Simulation summary

Compound & Space group & Theory & Cell volume V (4 atoms) [Å³] \\
\hline
Pd & Fm-3m & LDA & 56.84 \\